Calculated properties

Crystal  Symmetry  Functional  Conventional cell volume (Z = 4) [Å³]  Volume per atom [Å³]
RuFeScCP  Cmc2$_1$, orthorhombic  r2SCAN  253.6  12.68